Simulation summary

Within r²SCAN, CsTaP2 in C2/c is found to have a magnetic moment of 0.00 μB/formula unit.
Within SCAN, manganese disulfide (MnS2) in Fd-3m is found to have a magnetic moment of 2.98 μB/formula unit.
Within r²SCAN, Y3Ni2Sn2 in Immm is found to have a magnetic moment of 0.00 μB/formula unit.
TaMo2O6 in P42nm was studied in r²SCAN+U, where its magnetic moment equals 0.00 μB/formula unit.
NbCoRuGa in F-43m was studied in r²SCAN, where its magnetic moment equals 0.00 μB/formula unit.
Within r²SCAN, RuO(PO4) in P4/n is found to have a magnetic moment of 0.00 μB/formula unit.
Within rSCAN, Fe2PtPdGe2 in P4mm (remark: another spin order may be lower) is found to have a magnetic moment of 4.08 μB/formula unit.
Within r²SCAN, NiCrVO5 in C2/c is found to have a magnetic moment of 0.00 μB/formula unit.